Simulation summary

Task: estimate the r²SCAN result for RbGeH3 (space group P21/m).
Answer: ΔE(VB1–VB2) 0.67 eV

Task: estimate the HSE06 result for the Hf_Ge-N_O associate in alpha-quartz GeO2 (space group P3_121, trigonal).
Answer: binding energy for Hf_Ge[0] + N_O[+1] ⇌ (Hf_Ge-N_O)[+1] (positive = bound) 0.24 eV, binding energy for Hf_Ge[0] + N_O[0] ⇌ (Hf_Ge-N_O)[0] (positive = bound) -0.51 eV and binding energy for Hf_Ge[0] + N_O[-1] ⇌ (Hf_Ge-N_O)[-1] (positive = bound) -0.62 eV

Task: estimate the GGA-PBEsol result for Ga5PAs3Sb (space group Imm2) (remark: doubtful: the gap is so narrow that the bands may be inverted).
Answer: directionally averaged hole effective mass (harmonic mean) 0.064 m_0

Task: estimate the r2SCAN + SOC result for BiCs3 (space group Fm-3m, cubic) (remark: The undoped crystal's own electrons and holes change the coefficient by 10 μV/K or more up to 10¹⁸ per cm³ at 600 K and up to 10¹⁹ at 900 K, and the second set's often at heavier doping and lower temperature too. Those values, of which some even have their sign reversed, hang on the gap, and on giving electrons and holes the same relaxation time. r2SCAN usually makes a gap too narrow. HSE06 gives these bands a gap of 0.54 eV).
Answer: intrinsic Seebeck coefficient at 600 K -309 μV K⁻¹ and intrinsic Seebeck coefficient at 900 K -236 μV K⁻¹

Q: What does r²SCAN give for Ir5ScY4 (space group P4/mmm, tetragonal)?
A: The elastic constant C11 is 202 GPa, the elastic constant C12 is 95.3 GPa, the elastic constant C13 is 130 GPa, the elastic constant C33 is 204 GPa, the elastic constant C44 is 62.2 GPa and the elastic constant C66 is 57.9 GPa.

Q: What does r²SCAN give for AsKZn (space group P4/nmm, tetragonal)?
A: The B0 is 30 GPa.

Task: estimate the HSE06 result for AgPSe4 (space group P-1, triclinic).
Answer: theoretical energy gap 1.02 eV

Q: What does r2SCAN+rVV10 give for WC-type SeZr?
A: The average volume per atom is 19.9 Å^3/atom.

Q: What does r2SCAN+rVV10 give for the MgS4Sb2(001) surface (space group Cmc2_1, orthorhombic)?
A: The surface formation energy is 0.18 J m⁻².

Q: What does r2SCAN and HSE06 give for ordered Sr1.5Ca0.5CuO3 (space group Cm, monoclinic) (remark: signs depend on the cell's orientation)?
A: The piezoelectric constant e11 is -0.18 C m⁻², the piezoelectric constant e12 is -0.11 C m⁻², the piezoelectric constant e13 is 0.04 C m⁻², the piezoelectric constant e15 is -0.06 C m⁻², the piezoelectric constant e24 is 0.04 C m⁻² and the piezoelectric constant e26 is 0.15 C m⁻².

Task: estimate the r2SCAN with HSE06 band edges result for K on Ba's site in BaLa2Sc2O7 (space group P42/mnm) (in the growth that favours it most).
Answer: ΔEf(q = +1) with the Fermi energy at the VBM 1.18 eV, ΔEf(q = 0) with the Fermi energy at the VBM 1.17 eV and ΔEf(q = -1) with the Fermi energy at the VBM 1.92 eV

Q: What does r2SCAN+SOC give for the neutral Al_Au defect (8-fold site) in Al4Au2SiY (space group P4/nmm, tetragonal) (pure-element reservoirs, 32-atom supercell) (remark: doubtful: it includes the strain energy of another functional's geometry)?
A: The E_form is 2.73 eV.

Task: estimate the r²SCAN result for AgBa4O12Zr3 (space group Im-3m, cubic).
Answer: ⟨q_Bader⟩(Ag) 1.38 e, ⟨q_Bader⟩(Ba) 1.59 e, ⟨q_Bader⟩(Zr) 2.61 e and ⟨q_Bader⟩(O) -1.30 e

Task: estimate the r²SCAN result for TaV7 (space group I4/mmm, tetragonal) (under 4 GPa).
Answer: average volume per atom 13.6 Å^3/atom

Q: What does r²SCAN give for Ir3Ti4V (space group I4/mmm, tetragonal)?
A: The elastic constant C11 is 335 GPa, the elastic constant C12 is 160 GPa, the elastic constant C13 is 156 GPa, the elastic constant C33 is 369 GPa and the elastic constant C44 is 82.1 GPa.

Q: What does AM05 give for IrO3Sr (space group Imma, orthorhombic)?
A: The average DOS within approximately ±0.2 eV of the Fermi level is 0.739 states/eV per atom.